Calculations on PdTl$_{2}$KCl$_{5}$ (P4/mmm, tetragonal) (transition: Néel) with PBE force theorem, Monte Carlo yield a Néel temperature T_N from force-theorem exchange parameters of 81 K.